Calculated properties

monoclinic HfO2 [P21/c], Sr on Hf's site next to Ti on Hf's site by r2SCAN meta-GGA -> binding energy (positive if they attract) (Sr_Hf(-2) + Ti_Hf(0) → Sr_Hf–Ti_Hf(-2)) 0.42 eV, binding energy (positive if they attract) (Sr_Hf(-2) + Ti_Hf(-1) → Sr_Hf–Ti_Hf(-3)) -0.20 eV
α-Al2O3 [R-3c], Cl on O's site next to a vacancy of O by HSE06 hybrid DFT (remark: the host may rearrange around Cl_O–v_O(-1); the host may rearrange around Cl_O(-1)) -> binding energy (positive if they attract) (Cl_O(-1) + v_O(0) → Cl_O–v_O(-1)) 2.16 eV